DFT results

1. Ga₂₇As₂₆N in P1, (101̄) surface, Ga₈As₉ termination above Ga: DFT (r2SCAN) mean surface energy 0.70 J/m², mean tensile surface stress averaged over directions 0.7 N/m
2. lanthanum stannate pyrochlore, (110) surface, 2 O termination above LaSn and, on the other side, LaSnO₃ termination above 2 O: DFT (r2SCAN) mean surface energy 1.48 J/m², mean tensile surface stress averaged over directions 1.1 N/m
3. zinc oxide (ZnO) in P6₃mc, (101̄1) surface, a half layer of Zn termination above a half layer of O, Zn, O, O, a half layer of Zn, a half layer of O and 2 Zn and, on the other side, a half layer of O termination above a half layer of Zn, Zn, a half layer of O, a half layer of Zn and 2 O: DFT (r2SCAN) mean surface energy 1.58 J/m², mean tensile surface stress averaged over directions -0.7 N/m
4. Sc₆Te₂Se in C2/m, (001) surface, Te termination above Sc and, on the other side, Sc termination above Se: DFT (r2SCAN) mean surface energy 0.86 J/m², mean tensile surface stress averaged over directions 1.1 N/m
5. strontium gallate (SrGa₂O₄) in Ama2, (100) surface, GaO termination above O and, on the other side, SrO termination above GaO: DFT (r2SCAN) mean surface energy 1.01 J/m², filled surface states above valence top 1.09 eV, mean tensile surface stress averaged over directions -0.1 N/m
6. Pd₃In₇ in Im3̄m, (100) surface, 4 In termination above 2 In and, on the other side, Pd termination above Pd₄In₄: DFT (r2SCAN) mean surface energy 1.04 J/m², mean tensile surface stress averaged over directions 0.4 N/m
7. CaPt4Au in F-43m, (111) surface, ending in 3 Pt over Au and, on the other side, ending in Ca over Pt: DFT (r2SCAN) mean surface energy 1.17 J/m², mean tensile surface stress averaged over directions 1.1 N/m
8. CeNi₂Al₃ in P6/mmm, (101̄1) surface, Ni termination above Al and, on the other side, CeAl₂ termination above Ni: DFT (r2SCAN) mean surface energy 1.79 J/m², mean tensile surface stress averaged over directions 1.0 N/m